Calculated properties

The point defect Heᵢ in B3 Ru7 in P6₃mc, no. 186 was studied in r2SCAN meta-GGA, where its interstitial helium binding energy equals -4.32 eV, its change in cell volume induced by one extra helium atom equals 8.5 Å^3 and its Δμ_tot of the cell upon incorporation of a single He atom equals 0.00 μB.